First-principles data

Ga (space group P-1) by HSE06 => unit-cell volume 55.62 Å³, number of atoms in the cell 3
CaS2H2 (space group P-3m1) by r2SCAN+rVV10 => unit-cell volume (5 atoms) 94.90 Å³
Co-Nb-V compound Co2NbV (space group P4/mmm) by PET-OMat-S (machine-learned potential) => unit-cell volume (4 atoms) 52.01 Å³, volume per atom 13.00 Å³
zirconium tantalum gallium carbide (ZrTa2GaC2) (space group P6_3/mmc) by r2SCAN => unit-cell volume (12 atoms) 166.0 Å³, volume per atom 13.83 Å³